Formula  Symmetry  Theory  Interband imaginary permittivity ε″ at 3 eV  Interband imaginary permittivity ε″ at 5 eV
Hf8C3N2  No. 12  r2SCAN meta-GGA  11  6.6